First-principles data

Ca4NF5 (space group #71), negative charge carriers (e⁻) / HSE06 with spin–orbit coupling / S (300 K, doping 1e+18 cm⁻³): -412 μV K⁻¹ / S (300 K, doping 1e+19 cm⁻³): -220 μV K⁻¹ / S (300 K, doping 1e+20 cm⁻³): -73 μV K⁻¹
Zr2C (space group #136) / AM05+SOC / calculated electronic band gap: 0.0 eV
C2N2Se (space group Cmce) / HSE06+D3(BJ) / calculated electronic band gap: 4.9 eV
NH4AgWS4 (space group #82) / r2SCAN+rVV10 (remark: has imaginary modes) / phonon ω_min (imaginary modes negative): -163 1/cm / highest phonon frequency ω_max: 3376 1/cm / frequency of the highest longitudinal optical (LO) mode at the Γ point: 3376 1/cm
BaSe2 (space group C2/c) / HSE06 with spin–orbit coupling / largest principal value of the undoped σ/τ tensor at 900 K: 0.0047 ×10¹⁸ per Ω m s / undoped conductivity-to-relaxation-time ratio in the second most conductive principal direction at 900 K: 0.0013 ×10¹⁸ per Ω m s
Mn2CuSn2 (space group #51) / r2SCAN meta-GGA / shortest Mn–Sn bond length: 2.62 Å / shortest Cu–Cu bond length: 2.70 Å
VSnS2Se2 (space group #164) / r2SCAN+rVV10 / lowest zone-centre optic mode frequency (negative when imaginary): 26.88 1/cm
SrCa8Rh2 (space group #12) / r2SCAN meta-GGA / ΔH_f: -0.1 eV/atom
zircon-type ScVO4(110) slab (space group #141), terminated by 2 O over ScV, from the bulk band edges / HSE06 hybrid DFT / surface EA: 4.8 eV
NbICl3 (space group #71) / r2SCAN+rVV10 / mean atomic volume: 28 Å³/atom
Rb2NiBr4Cl2 (space group #139) / r2SCAN+U+rVV10 / avg. Bader charge (Rb): 0.86 e / avg. Bader charge (Ni): 1.00 e / avg. Bader charge (Br): -0.40 e / avg. Bader charge (Cl): -0.57 e
Ba5Dy8Zn4O21 (space group I4/m) / r2SCAN meta-GGA / highest phonon frequency ω_max: 610 1/cm / frequency of the highest longitudinal optical (LO) mode at the Γ point: 602 1/cm / mean vibrational frequency: 270 1/cm / Θ_D from the first moment of the phonon DOS: 519 K / maximum phonon gap width Δω_max: 0 1/cm / ZPE: 50.3 meV/atom